Q: What does r2SCAN+rVV10 give for Ir1 Sn1 Zr1 (No. 190)?
A: The cell volume (Z = 6) is 342.5 Å³.